DFT results

## Ca3B2S6 (C2/c), holes
HSE06 + spin-orbit coupling results
largest ratio of power factor to scattering time at 600 K: 28 ×10¹⁰ W/(m K² s)
largest ratio of power factor to scattering time at 900 K: 38 ×10¹⁰ W/(m K² s)